Simulation summary

Task: estimate the r2SCAN+rVV10 result for the (100) surface of Mg3Hg2Se5 in I-4m2.
Answer: surface energy 0.49 J/m2

Q: What does r2SCAN+rVV10 give for a film of P3₂21 SiO₂(101̄0) on P4₂/nmc HfO₂(100)?
A: The shortest distance across is 1.63 Å and the interface dipole is 5.16 eV.

Q: What does HISS give for the (100) surface of Zr2AuGe2 in P4/mbm (3.4 Å film)?
A: The work function is 4.84 eV.

Task: estimate the HSE06 + SOC result for holes in pentahydroborite (CaB₂O(OH)₆·2H₂O) (remark: The holes are so heavy that they may hop rather than move in bands, which the calculation assumes).
Answer: Seebeck coefficient at 600 K (doping 1e+18 per cm³) 786 μV/K, Seebeck coefficient at 600 K (doping 1e+19 per cm³) 588 μV/K, Seebeck coefficient at 600 K (doping 1e+20 per cm³) 390 μV/K and Seebeck coefficient at 600 K (doping 1e+21 per cm³) 191 μV/K